According to PBEsol+DMFT, Al2CoCu in P4/mmm, no. 123 has a linear specific heat coefficient γ of 9.804 mJ/(mol K²).

According to r²SCAN, Ge2Nb2ScY in P4mm, no. 99 has a hull distance of 13 meV/atom, a cohesive energy per atom of 5.52 eV per atom, a density of states at the Fermi energy of 0.36 per eV per atom, a band-structure Sommerfeld coefficient γ_band of 5.10 mJ/(mol K²) and a mass density of 6.37 g/cm3.

According to r²SCAN+U, GaMnO6Ru in P4_2nm, no. 102 has a hull distance of 9 meV/atom, a density of states at the Fermi energy of 0.08 per eV per atom, a band-structure Sommerfeld coefficient γ_band of 1.71 mJ/(mol K²) and a mass density of 5.96 g/cm3.

At the r²SCAN+rVV10 level, glassy Te25O68.8W6.2 (remark: a learned potential made the glass) shows a vibrational entropy at 300 K of 2.80 k_B per atom and a zero point energy EZP of 64.8 meV/atom.

According to r²SCAN, Cu4Ge2Hf3 in P-62m, no. 189 has a molar heat capacity at constant volume at 50 K of 64.8 J/(mol K), a molar heat capacity at constant volume at 100 K of 146.7 J/(mol K), a molar heat capacity at constant volume at 200 K of 198.9 J/(mol K), a molar heat capacity at constant volume at 298 K of 212.4 J/(mol K), a molar heat capacity at constant volume at 600 K of 221.4 J/(mol K) and a molar heat capacity at constant volume at 1000 K of 223.2 J/(mol K).

At the r²SCAN+rVV10 level, glassy Sn-Ga-In-Zn-O (cation ratio Sn:Ga:In:Zn = 52:27:11:10) (remark: a learned potential made the glass) shows a vibrational entropy at 300 K of 2.41 k_B per atom and a zero point energy EZP of 67.8 meV/atom.

According to r²SCAN, Ba2P7Pd12 in P-3, no. 147 has a hull distance of 64 meV/atom, a cohesive energy per atom of 4.31 eV per atom, a density of states at the Fermi energy of 0.59 per eV per atom, a band-structure Sommerfeld coefficient γ_band of 29.0 mJ/(mol K²) and a mass density of 8.39 g/cm3.

According to PBEsol+DMFT, AgCo3Mo2 in P-6m2, no. 187 has a linear specific heat coefficient γ of 26.784 mJ/(mol K²).

At the r²SCAN level, wurtzite ZnO in P63mc shows a vibrational entropy S_vib at T = 50 K of 3.4 J/(mol K), a vibrational entropy S_vib at T = 100 K of 12.2 J/(mol K), a vibrational entropy S_vib at T = 200 K of 29.6 J/(mol K), a vibrational entropy S_vib at T = 298 K of 44.0 J/(mol K), a vibrational entropy S_vib at T = 600 K of 74.8 J/(mol K) and a vibrational entropy S_vib at T = 1000 K of 99.4 J/(mol K). Experiment gives it a standard entropy of 43.9 J/(mol K) (zincite, 298 K).

According to r²SCAN+rVV10, trigonal GST147 (GeSb4Te7) has a vibrational entropy S_vib at T = 50 K of 110 J/(mol K), a vibrational entropy S_vib at T = 100 K of 265 J/(mol K), a vibrational entropy S_vib at T = 200 K of 456 J/(mol K), a vibrational entropy S_vib at T = 298 K of 572 J/(mol K), a vibrational entropy S_vib at T = 600 K of 780 J/(mol K) and a vibrational entropy S_vib at T = 1000 K of 932 J/(mol K). Experiment gives it a standard entropy of 557.16 J/(mol K) (layered tetradymite-like, 298 K, silver-saturated, extrapolated from 455-505 K, EMF of galvanic cells).

At the r²SCAN level, Pd5SnTi6 in Immm, no. 71 shows a hull distance of 36 meV/atom, a cohesive energy per atom of 4.84 eV per atom, a density of states at the Fermi energy of 0.85 per eV per atom, a band-structure Sommerfeld coefficient γ_band of 24.1 mJ/(mol K²), a mass density of 8.09 g/cm3 and a spin-orbit-corrected formation energy per atom of -0.513 eV per atom.

According to PBEsol+DMFT, CHf3N3Ti in P4/mmm, no. 123 has a linear specific heat coefficient γ of 6.256 mJ/(mol K²).